ZrV(BO3)2 (space group R-3) | hybrid HSE06, Reuss's bound at 300 K | Reuss bound on the bulk modulus at 300 K calculated with the HSE06 hybrid functional 142.6 GPa